DFT results

1. Na2PdO2 (Immm), Pd vacancy, in the growth that favours it most: r2SCAN with HSE06 band edges (remark: further charges may be stable) E_f(q = +1, E_F = E_VBM) 2.89 eV, E_f(q = 0, E_F = E_VBM) 2.18 eV, E_f(q = -1, E_F = E_VBM) 3.14 eV, E_f(q = -2, E_F = E_VBM) 5.27 eV
2. Bi₂Ca₄O (I4/mmm), Bi on the O site, at the allowed chemical potentials that minimize its formation energy: r2SCAN+rVV10 with HSE06 band edges E_f(q = +3, E_F = E_VBM) 2.47 eV, E_f(q = +2, E_F = E_VBM) 3.01 eV, E_f(q = 0, E_F = E_VBM) 4.00 eV, E_f(q = -1, E_F = E_VBM) 5.04 eV
3. InBa₂SbSe₅ (Cmc2₁), vacant Sb site, at the allowed chemical potentials that minimize its formation energy: r2SCAN+rVV10 with HSE06 band edges (remark: By its imaginary polar vibration the perfect crystal would distort at 0 K, and these numbers are for the undistorted form) E_f(q = +1, E_F = E_VBM) 0.93 eV, E_f(q = -3, E_F = E_VBM) 2.53 eV
4. MgTeO4 (P2/c), Te on Mg's site, in equilibrium with the phases into which the crystal would decompose: r2SCAN with HSE06 band edges (remark: further charges may be stable) E_f(q = +2, E_F = E_VBM) -2.71 eV
5. InCd₂AgS₄ (I4̄2m), In on the Cd site, at the allowed chemical potentials that minimize its formation energy: r2SCAN+rVV10 with HSE06 band edges E_f(q = +1, E_F = E_VBM) -0.78 eV, E_f(q = 0, E_F = E_VBM) 0.96 eV
6. CuBiO₂ (P2₁/m), Cl-on-O substitution, 2e position (0.8, 0.25, 0.92), grown under conditions most conducive to this defect: r2SCAN+rVV10 with HSE06 band edges E_f(q = +1, E_F = E_VBM) 0.84 eV, E_f(q = 0, E_F = E_VBM) 2.66 eV, E_f(q = -1, E_F = E_VBM) 3.84 eV
7. CdGaPS (R3m), P vacancy, in the growth that favours it most: r2SCAN with HSE06 band edges (remark: further charges may be stable) E_f(q = -3, E_F = E_VBM) 8.51 eV
8. ordered Cd₀.₈Zn₀.₂Se (R3m), Li-on-Cd substitution, at (0, 0, 0.2) on Wyckoff site 3a, growth optimized to form this defect: r2SCAN+rVV10 with HSE06 band edges (remark: further charges may be stable) E_f(q = +1, E_F = E_VBM) 1.44 eV, E_f(q = -1, E_F = E_VBM) 1.05 eV
9. CsTa₃O₁₂Se₂ (P3̄m1), Ti-on-Ta substitution, Wyckoff position 2d (1/3, 2/3, 0.3), most favorable growth conditions for the defect: r2SCAN with HSE06 band edges (remark: further charges may be stable) E_f(q = +1, E_F = E_VBM) 0.37 eV, E_f(q = -1, E_F = E_VBM) 2.33 eV
10. ScY₃O₆ (Ia3̄), N-on-O substitution, at the allowed chemical potentials that minimize its formation energy: r2SCAN with HSE06 band edges (remark: further charges may be stable) E_f(q = +3, E_F = E_VBM) -2.18 eV, E_f(q = +2, E_F = E_VBM) -0.82 eV, E_f(q = 0, E_F = E_VBM) 2.31 eV, E_f(q = -1, E_F = E_VBM) 4.69 eV
11. Cs2ZrF6 (P-3m1), interstitial H, in the growth that favours it most: r2SCAN with HSE06 band edges E_f(q = +1, E_F = E_VBM) -3.90 eV, E_f(q = -1, E_F = E_VBM) 8.49 eV
12. ordered Mg₀.₅Cd₀.₅Te (Cm), Cd on the Te site, at (0.81, 0, 0.93) on Wyckoff site 2a, growth optimized to form this defect: r2SCAN+rVV10 with HSE06 band edges (remark: further charges may be stable) E_f(q = +2, E_F = E_VBM) 0.47 eV, E_f(q = +1, E_F = E_VBM) 1.74 eV, E_f(q = 0, E_F = E_VBM) 2.90 eV, E_f(q = -1, E_F = E_VBM) 5.03 eV, E_f(q = -2, E_F = E_VBM) 7.71 eV
13. Hg₂AsO₄F (C2/c), vacant Hg site, 8f (0.15, 0.39, 0.84), at equilibrium with the competing phases the host would decompose into: r2SCAN with HSE06 band edges E_f(q = +1, E_F = E_VBM) 2.96 eV, E_f(q = -1, E_F = E_VBM) 4.40 eV, E_f(q = -2, E_F = E_VBM) 5.53 eV
14. zinc-blende boron monoarsenide, Se-on-As substitution, at the allowed chemical potentials that minimize its formation energy: r2SCAN with HSE06 band edges (remark: further charges may be stable) E_f(q = +1, E_F = E_VBM) 0.71 eV
15. CuBSeS (Cc), Mn-on-Cu substitution, at the allowed chemical potentials that minimize its formation energy: r2SCAN with HSE06 band edges E_f(q = 0, E_F = E_VBM) 2.14 eV, E_f(q = -1, E_F = E_VBM) 4.71 eV, E_f(q = -3, E_F = E_VBM) 8.54 eV, E_f(q = -4, E_F = E_VBM) 11.68 eV
16. wurtzite beryllium selenide, vacant Se site, at the allowed chemical potentials that minimize its formation energy: r2SCAN with HSE06 band edges (remark: further charges may be stable) E_f(q = +2, E_F = E_VBM) -0.02 eV, E_f(q = +1, E_F = E_VBM) 1.64 eV, E_f(q = 0, E_F = E_VBM) 3.35 eV, E_f(q = -1, E_F = E_VBM) 6.74 eV, E_f(q = -2, E_F = E_VBM) 9.97 eV
17. BeMgSi₂P₄ (I4̄), Li-on-Be substitution, at the allowed chemical potentials that minimize its formation energy: r2SCAN with HSE06 band edges (remark: further charges may be stable) E_f(q = +1, E_F = E_VBM) 1.33 eV, E_f(q = 0, E_F = E_VBM) 1.18 eV, E_f(q = -1, E_F = E_VBM) 1.39 eV
18. ordered Ga₀.₅Al₀.₅N (P3m1), Al on the Ga site, at the allowed chemical potentials that minimize its formation energy: r2SCAN with HSE06 band edges E_f(q = 0, E_F = E_VBM) -0.10 eV
19. ordered Ga₀.₈Al₀.₂Sb (R3m), Ga interstitial, at the allowed chemical potentials that minimize its formation energy: r2SCAN+rVV10 with HSE06 band edges (remark: further charges may be stable) E_f(q = +1, E_F = E_VBM) 1.42 eV, E_f(q = 0, E_F = E_VBM) 2.38 eV
20. WAcTmO₆ (P312), Tm on the Ac site, at the allowed chemical potentials that minimize its formation energy: r2SCAN with HSE06 band edges E_f(q = +1, E_F = E_VBM) 0.49 eV, E_f(q = 0, E_F = E_VBM) 1.59 eV
21. Zn₂Ge₂AsP₃ (C2), vacant P site, Wyckoff position 2b at (0, 0.76, 0.5), most favourable chemical potential limit for the defect: r2SCAN with HSE06 band edges (remark: further charges may be stable) E_f(q = 0, E_F = E_VBM) 1.68 eV, E_f(q = -1, E_F = E_VBM) 2.46 eV
22. BiSbTe3 (R3m), Sn on Bi's site, in the growth that favours it most: r2SCAN+rVV10 with HSE06 band edges E_f(q = 0, E_F = E_VBM) 0.25 eV, E_f(q = -1, E_F = E_VBM) 0.26 eV
23. Ca₇LiGe₃H₃ (Pnma), Ge interstitial, at the allowed chemical potentials that minimize its formation energy: r2SCAN with HSE06 band edges E_f(q = +4, E_F = E_VBM) 1.85 eV, E_f(q = +2, E_F = E_VBM) 1.16 eV, E_f(q = +1, E_F = E_VBM) 1.27 eV, E_f(q = 0, E_F = E_VBM) 1.59 eV, E_f(q = -2, E_F = E_VBM) 3.04 eV
24. Ta₆Sr₃Si₄O₂₆ (P6̄2m), La-on-Sr substitution, at the allowed chemical potentials that minimize its formation energy: r2SCAN with HSE06 band edges (remark: further charges may be stable) E_f(q = +1, E_F = E_VBM) -3.92 eV